DFT results

Crystal, Space group, System, experiment, Method, Result
RbLiPdF6 (rubidium lithium palladium fluoride), "P312, trigonal", "V_F (q = 0) defect, 27-atom cell", -, HSE12s, calculated widest gap near the Fermi level 4.114 eV; calculated gap between filled and empty levels 4.114 eV; net spin moment of the cell 1 μB; largest spin moment on one atom 0.630 μB
Nb5Si3 (niobium silicide), "I4/mcm, tetragonal", -, -, DFT (r2SCAN), vibrational free energy (50 K) 47 meV/atom; vibrational free energy (100 K) 45 meV/atom; vibrational free energy (200 K) 34 meV/atom; vibrational free energy (298 K) 14 meV/atom; vibrational free energy (600 K) -88 meV/atom; vibrational free energy (1000 K) -282 meV/atom
MnMg2SbO6, "P21/m, monoclinic", -, -, r2SCAN+U, bulk modulus 167 GPa
Cs2AgCuBr4 (cesium silver copper bromide), "Fddd, orthorhombic", -, -, r2SCAN+rVV10, field gradient Vzz (Cs) -7.08 ×10²¹ V/m²; field gradient's asymmetry (Cs) 0.21; quadrupole coupling size (Cs) 0.587 MHz; highest NQR line (Cs) 0.125 MHz; field gradient Vzz (Ag) 1.74 ×10²¹ V/m²; field gradient's asymmetry (Ag) 0.92
GaSb (gallium antimonide), "R-3m, rhombohedral", "(11-20) surface, 8.7 Å film", GaSb (F-43m): surface ionisation energy = 4.8 eV (photoemission threshold), hybrid DFT (HSE06), surface ionization energy 4.82 eV
RbO4, "Cmce, orthorhombic", -, -, DFT (r2SCAN), magnetisation 0.37 T; spin polarisation at Fermi level -100 %
TlBiS2 (thallium bismuth sulfide), "R-3m, rhombohedral", on the r2SCAN+rVV10 structure, band gap = 0.4 eV, G0W0@r2SCAN, calculated least direct gap 0.99 eV
Ca2MgSe3 (calcium magnesium selenide), "P-3m1, trigonal", -, -, PET-OMAD-S (machine-learned potential), shear modulus (Hill average) 33.55 GPa; Young's modulus (Hill average) 83.22 GPa; elastic constant C11 95.01 GPa; elastic constant C12 30.17 GPa; elastic constant C13 34.17 GPa; elastic constant C33 93.68 GPa
Ba2ZnScB3O9, "P-1, triclinic", -, -, DFT (r2SCAN), elastic constant (C24) -0.7 GPa; elastic constant (C25) 6.4 GPa; elastic constant (C26) 33.2 GPa; elastic constant (C34) 17.3 GPa; elastic constant (C35) 18.4 GPa; elastic constant (C36) 12.5 GPa
K3Y3MnS8 (potassium yttrium manganese sulfide), "R-3m, rhombohedral", -, -, r2SCAN+rVV10 shifted to the HSE06 gap, refractive index at long wavelengths 2.37; electronic permittivity 5.61; refractive index at 589 nm 2.32; birefringence at long wavelengths 0.238; birefringence at 589 nm 0.167; onset of direct absorption at 1 per μm 1.58 eV
Sc2Co3Cu, R-3m, -, -, DFT (r2SCAN), elastic constant (C11) 243 GPa; elastic constant (C12) 110 GPa; elastic constant (C13) 69.4 GPa; elastic constant (C33) 197 GPa; elastic constant (C44) 38.5 GPa; elastic constant (C14) 13.7 GPa
Ba4OSe2S, "Imma, orthorhombic", -, -, r2SCAN+rVV10, calculated band gap 2.01 eV
Na2ThUN4 (sodium thorium uranium nitride), "P2/m, monoclinic", -, -, r2SCAN shifted to the HSE06 gap, refractive index at long wavelengths 2.50; electronic permittivity 6.25; refractive index at 589 nm 2.69; birefringence at long wavelengths 0.497; birefringence at 589 nm 0.594; onset of direct absorption at 1 per μm 2.69 eV
RbNbO5AsCl, "P4/nmm, tetragonal", -, -, DFT (r2SCAN), vibrational free energy (50 K) 62 meV/atom; vibrational free energy (100 K) 59 meV/atom; vibrational free energy (200 K) 44 meV/atom; vibrational free energy (298 K) 20 meV/atom; vibrational free energy (600 K) -88 meV/atom; vibrational free energy (1000 K) -286 meV/atom
FrAgCu2Se2 (francium silver copper selenide), "C2/m, monoclinic", -, -, r2SCAN+rVV10, energy above hull 73 meV/atom; density 5.53 g/cm³; formation energy with spin-orbit coupling -0.456 eV/atom
LaCuSi, I41md, -, -, DFT (r2SCAN), reflectance (450 nm) 42 %; reflectance (550 nm) 45 %; reflectance (633 nm) 45 %; reflectance (650 nm) 45 %